Computed values

- barium indium ruthenium oxide BaIn<sub>2</sub>RuO<sub>6</sub> [R3]: r²SCAN unit cell volume (hexagonal axes) 3187 Å³, number of formula units Z 24
- Zn5Se3Te2 [Imm2]: GGA-PBE volume of the unit cell 522.9 Å³, number of formula units Z 2
- Ag2PbBi [P-6m2]: r²SCAN unit-cell volume 102.3 Å³, number of formula units Z 1
- B4 C4 Ca1 Ti1 [P4/m]: GGA-PBEsol volume of the conventional unit cell 90.65 Å³, number of atoms in the cell 10, volume per atom 9.065 Å³
- Cd4 S1 Se2 Te1 [P-42m]: SevenNet-l3i5 (machine-learned potential) volume of the unit cell 243.1 Å³, number of formula units Z 1, volume per atom 30.39 Å³
- tripotassium vanadate [Pmn2<sub>1</sub>]: r²SCAN conventional cell volume (16 atoms) 321.9 Å³
- HgSb4 [P21/c]: GGA-PBE conventional cell volume (Z = 2) 344.9 Å³, volume per atom 34.49 Å³
- Mn<sub>6</sub>Co<sub>7</sub> intermetallic [R-3m]: SevenNet-l3i5 (machine-learned potential) unit cell volume (hexagonal axes) 438.2 Å³, number of formula units Z 3
- gallium aluminum phosphide Ga<sub>2</sub>AlP<sub>3</sub> [Imm2]: GFN1-xTB (tight binding) unit-cell volume (Z = 2) 265.3 Å³
- yttrium silver oxide YAgO<sub>2</sub> [P6<sub>3</sub>/mmc]: LDA+U unit cell volume 125.2 Å³, number of atoms in the cell 8
- chalcopyrite CuAlS2 [I-42d]: PET-OMat-S+D3(BJ) (machine-learned potential) unit cell volume (16 atoms) 288.6 Å³, volume per atom 18.04 Å³
- YbAuIn [P-62m]: GGA-PBEsol volume of the conventional unit cell 200.7 Å³, number of atoms in the cell 9